DFT-r2SCAN run on Pb₂Rh₃Se₂ (No. 166) finished: unit cell volume (hexagonal axes, 21 atoms) = 421.3 Å³
MACE-MPA-0 (machine-learned potential) run on IrCo (R-3m) finished: unit cell volume (hexagonal axes) = 77.93 Å³, number of atoms in the cell = 6
DFT-r2SCAN run on SnCu₂MgTe₄ (No. 38) finished: unit cell volume (Z = 2) = 480.5 Å³
DFT-PBEsol run on AgScS₂ (No. 156) finished: unit cell volume = 80.31 Å³, number of formula units Z = 1, volume per atom = 20.08 Å³
DFT-r2SCAN run on NiCoLa₄ (No. 11) finished: unit cell volume (Z = 2) = 349.9 Å³
DFT-PBEsol run on RhIrZrMg (No. 216) finished: unit cell volume (16 atoms) = 255.1 Å³
rev-vdW-DF2 run on Ga₉CuCo₄Ge₂ (No. 3) finished: unit cell volume = 247.2 Å³, number of formula units Z = 1, volume per atom = 15.45 Å³
DFT-PBEsol run on Mg₂SiO₄ (No. 55) finished: unit cell volume = 123.7 Å³, number of formula units Z = 2